Computed values

| compound | symmetry | system | theory | remark | result |
|---|---|---|---|---|---|
| MgInGa | P-62m | - | r2SCAN | - | Fermi-level DOS projected onto In 5s orbitals (per eV per In atom) 0.10; Fermi-level DOS projected onto In 5p orbitals (per eV per In atom) 0.26; Fermi-level DOS projected onto Ga 4s orbitals (per eV per Ga atom) 0.050; Fermi-level DOS projected onto Ga 4p orbitals (per eV per Ga atom) 0.49 |
| La2NiPd | P4/mmm | - | HSE06 | doubtful | average v_F 5.731 10⁵ m/s |
| NaMn(CN)3 | R-3 | - | r2SCAN | - | effective hole mass parallel to the ab plane 3.1 mₑ; hole effective mass along the c axis 1.9 mₑ |
| CdO | P63mc | holes | r2SCAN + SOC | The undoped crystal's own electrons and holes change the coefficient by 10 μV/K or more up to 10¹⁹ per cm³ at 300 K, up to 10²⁰ at 600 K and up to 10²⁰ at 900 K, and the second set's often at heavier doping and lower temperature too. Those values, of which some even have their sign reversed, hang on the gap, and on giving electrons and holes the same relaxation time. r2SCAN usually makes a gap too narrow | largest ratio of power factor to scattering time at 300 K 12 ×10¹⁰ W/(m K² s); largest ratio of power factor to scattering time at 600 K 31 ×10¹⁰ W/(m K² s); largest ratio of power factor to scattering time at 900 K 48 ×10¹⁰ W/(m K² s) |
| Sc3Ru3BP2 | P-62m | - | r2SCAN | - | main component V_zz of the EFG tensor at P -3.79 ×10²¹ V/m²; EFG asymmetry (P) 0.00 |
| Sc2Ni3Ge5 | Cmc21 | - | r2SCAN | - | average volume per atom 15.1 A^3/atom |
| Heusler Ni2HfAl(100) | Fm-3m | top layer a half layer of Ni, then HfAl | r2SCAN | - | vacuum work function 4.37 eV |
| InAl2As3 | Cc | Vac_As defect, crystallographic site 4a located at 0.14, 0.09, 0.39 | DD-RSH-CAM | further charges may be stable | (+1/+3) defect level above the top of the valence band 0.13 eV; (+1/+3) defect level below the bottom of the conduction band 2.04 eV; (-1/+1) defect level above the top of the valence band 1.15 eV; (-1/+1) defect level below the bottom of the conduction band 1.02 eV; (-3/-1) defect level above the top of the valence band 2.08 eV; (-3/-1) defect level below the bottom of the conduction band 0.09 eV |